First-principles data

SrTa2O6 [Imma] by DFT (r2SCAN) => cell volume V (36 atoms) 572.8 Å³
MgCdSi2As4 [I-4, #82] by PET-MAD-S 1.6+D3(BJ) (machine-learned potential) => cell volume 372.6 Å³, number of formula units Z 2